formula, symmetry, method, plasma frequency [eV], rms Fermi velocity [×10⁵ m/s], resistivity times mean free path [×10⁻¹⁶ Ω m²], lowest plasma frequency [eV], highest plasma frequency [eV], resistivity times mean free path along best axis [×10⁻¹⁶ Ω m²]
Ca₂Rh₃IrSi₄, "P4̄m2, no. 115", r2SCAN, 4.27, 5.22, 15.1, 2.42, 4.94, 11.4
Sc₅Hf₂Zr₅, "P1̄, no. 2", r2SCAN, 2.14, 1.86, 21.9, 1.88, 2.29, 18.8
Hf₆RuZn₅, "Cmmm, no. 65", r2SCAN, 1.56, 2.91, 62.4, 1.21, 1.72, 51.6
YbMnIrGe₂, "I4̄m2, no. 119", r2SCAN, 2.16, 1.95, 24.3, 1.90, 2.28, 22.2
TaV2W3, P4/mmm, r2SCAN, 6.90, 5.83, 6.86, 5.93, 7.34, 6.02
CrIr₂Zn₂, "I4/mmm, no. 139", r2SCAN, 3.03, 4.00, 24.2, 2.99, 3.11, 23.4
CaPtZn₂Ge, "Imm2, no. 44", r2SCAN, 5.61, 7.17, 11.5, 5.39, 5.98, 9.89
MnCu₇Al₄, "P1̄, no. 2", r2SCAN, 3.99, 5.16, 17.3, 3.49, 4.45, 14.8